First-principles data

At the MACE-MPA-0 (machine-learned potential) level, a neutral Zn self-interstitial in ordered ZnSe0.8Te0.2 [#44] (supercell size: 30 atoms, reference: pure elements) shows a defect formation enthalpy ΔH_f of 1.99 eV. According to DFT-r2SCAN, a neutral Zr vacancy in HfZr2TiO8 [C2/m] (36-atom cell, from the pure elements) has a defect formation enthalpy ΔH_f of 17.48 eV.